First-principles data

With DFT-r2SCAN, we obtain for BaSbS<sub>2</sub>F in No. 129 a computed dE_g/d ln V of 1.67 eV and a computed volume deformation potential of the minimum direct band gap of 1.68 eV.